Calculations on orthorhombic LaAuAl₂ (Cmcm, orthorhombic) with r²SCAN yield an Al 3p orbital occupancy per atom of 2.2 and a centroid of the occupied Al 3p PDOS (EF = 0) of -3.01 eV.
Calculations on rhombohedral CsCrTe₂ (R3m, rhombohedral) with HSE06 yield a calculated smallest direct band-gap energy Eg,dir of 1.69 eV and a calculated band gap including spin-orbit coupling of 0.77 eV.
Calculations on a neutral S vacancy (VS) (site 1 of 3) in monoclinic Y₆BS₅ (C2/m, monoclinic) (36-atom simulation cell, with respect to the elemental phases) with SevenNet-0 (machine-learned potential) yield a ΔEf of 4.61 eV.
With r²SCAN, we obtain for tetragonal Sr₂CuAgN (P4/mmm, tetragonal) a bulk modulus B0 of 59 GPa.
Calculations on trigonal NaCuMnSe₂ (P3m1, trigonal) with r²SCAN yield a heat of formation of -0.85 eV per atom.
Calculations on orthorhombic MnSnS₂ (Pmn2₁, orthorhombic) with r2SCAN+rVV10 yield a heat of formation of -0.80 eV per atom.
Calculations on a film of P6₃/mcm Ti₅Si₃(10-10) on Pna2₁ ZnSiN₂(010) with r2SCAN+rVV10 with HSE06 band edges (remark: this method failed a lab check: a barrier's change between two metals on one substrate) yield a ΦBn of 1.99 eV and a ΦBp of 2.89 eV.
With r²SCAN, we obtain for Zr3SnP (Cmcm) a total DOS at the Fermi energy calculated with SOC of 0.60 per eV per atom.
With HSE06, we obtain for orthorhombic Cu₂CdSnTe₂S₂ (Fmm2, orthorhombic) a calculated E_gap of 0.56 eV.
Calculations on cubic Hf₃ZrO₈ (P-43m, cubic) with LDA yield a lowest zone-center optical phonon frequency (negative if imaginary) of -88.64 1/cm.
Calculations on triclinic ZnTl₃AsSe₄ (P1, triclinic) with r²SCAN yield a hole effective mass (harmonic mean over directions) of 0.293 m₀.
With r²SCAN, we obtain for orthorhombic RhGe₂ (Cmce, orthorhombic) a heat of formation of -0.31 eV per atom.
With PBEsol, we obtain for tetragonal CuAgHgSnS₄ (I-4, tetragonal) (biaxial ε∥ = +0.75%, (001) plane) a lowest zone-center optical phonon frequency (negative if imaginary) of 33.95 1/cm.
With G0W0 from r2SCAN, we obtain for Sc2In4O9 (P-3c1) a smallest direct quasiparticle gap from G0W0 on top of r2SCAN of 4.49 eV and a difference between the direct and fundamental band gaps (G0W0 from r2SCAN) of 0.13 eV.
With SCAN, we obtain for trigonal HgGeTeO₆ (P312, trigonal) a heat of formation of -1.21 eV per atom.
Calculations on monoclinic InV₃O₉ (C2/m, monoclinic) with DD-r2SCANH with spin-orbit coupling yield a calculated E_gap of 4.15 eV.
Experiment gives SiO2 (amorphous, fused quartz) a refractive index of 1.46 (visible). Experiment gives SiO2 (α-quartz, P3121) an exciton binding energy of 0.6 eV (single crystal, approximate, absorption edge minus first exciton peak). With HSE06+BSE, we obtain for orthorhombic silica (Ibam, orthorhombic) an exciton binding energy (lowest direct state) of 1.156 eV and a refractive index at 589 nm including excitonic effects of 1.593.
With r²SCAN, we obtain for orthorhombic CaNiSn₂ (Cmcm, orthorhombic) a mean imaginary part of the interband dielectric function from 800 to 2500 nm of 22.
Calculations on O on P's site in Zn7P10 (Fdd2) (site 16b at 0.08 0.25 0.21) with r2SCAN with HSE06 band edges yield a full width at half maximum of the emission band at 300 K for hole capture at charge -1 of 0.36 eV.
With r²SCAN, we obtain for monoclinic BaCa₂Ga₂ (C2/m, monoclinic) a Ba 5p orbital occupancy per atom of 6.0, a centroid of the occupied Ba 5p PDOS (EF = 0) of -14.18 eV, a Ga 4s orbital occupancy per atom of 1.4, a centroid of the occupied Ga 4s PDOS (EF = 0) of -5.86 eV, a Ga 4p orbital occupancy per atom of 3.0 and a centroid of the occupied Ga 4p PDOS (EF = 0) of -1.48 eV.
With r2SCAN with HSE06 band edges, we obtain for O-site F (FO) in hexagonal Ba₃(BO₃)As (P6₃/mmc, hexagonal) (growth conditions most conducive to defect formation) a ΔHf (EF = E_VBM + Eg/2) of 1.43 eV.
With MACE-MPA-0 (machine-learned potential), we obtain for neutral antisite Pb on the Te sublattice (PbTe) in orthorhombic Pb₂SeTe (Pmmn, orthorhombic) (32-atom simulation cell, with respect to the elemental phases) a ΔEf of 1.87 eV.
With r²SCAN, we obtain for tetragonal Ca₂Mg₅P₃N₂ (I4/mmm, tetragonal) a shortest Mg–N bond length of 2.06 Å, a shortest Ca–N bond length of 2.48 Å and a shortest Mg–P bond length of 2.83 Å.
With r²SCAN, we obtain for monoclinic Ag₃Au₇Zn₂ (P2/m, monoclinic) a Vzz at the Zn nucleus of -6.26 ×10²¹ V/m², an EFG asymmetry parameter η at the Zn site of 0.78, a Zn quadrupolar coupling constant CQ (absolute value) of 18.5 MHz and a maximum zinc nuclear quadrupole resonance (NQR) frequency of 5.06 MHz.
Calculations on rhombohedral NaCoSeS (R3m, rhombohedral) with r²SCAN yield an energy separation between the two highest valence bands of 0.00 eV.
With r2SCAN with HSE06 band edges, we obtain for Zn-site Li (LiZn) in monoclinic ZnAu₂F₈ (P2₁/c, monoclinic) (growth conditions most conducive to defect formation) (remark: further charges may be stable) a ΔHf (EF = E_VBM + Eg/2) of 0.41 eV.
With r²SCAN, we obtain for orthorhombic SrCu₂F₆ (Fmmm, orthorhombic) a magnetization M of 0.00 μB per atom.
Calculations on skutterudite CeFe₄P₁₂ with r²SCAN yield a strongest infrared line wavenumber of 390 1/cm, an IR intensity of the most intense mode of 9701 km/mol, a total infrared intensity of 16919 km/mol and a highest LO frequency of the IR-active modes of 442 1/cm.
With r2SCAN+U, we obtain for orthorhombic Mg₂MnO₄ (Cmmm, orthorhombic) (calculated at 600 K) a wavenumber below which modes carry 50% of the heat in a polycrystal with 100 nm grains of 188 1/cm and a wavenumber below which modes carry 90% of the heat in a polycrystal with 100 nm grains of 429 1/cm.
With r²SCAN, we obtain for rhombohedral HgGeF₆ (R-3m, rhombohedral) (constrained to the HgHfF₆ lattice) (remark: doubtful: it relaxed to a cell whose proportions differ from the given one's by over 8%) an εs of 6.3.
Calculations on monoclinic Sr₂LaTaO₆ (C2/m, monoclinic) with r²SCAN (remark: has imaginary modes) yield a most negative phonon frequency of -83 1/cm and a highest lattice vibrational frequency of 783 1/cm.
With MS-B86bl, we obtain for hexagonal TaVB₄ (P6/mmm, hexagonal) (constrained to the ScVB₄ lattice) a DOS within ~0.2 eV of EF of 0.487 states/eV per atom.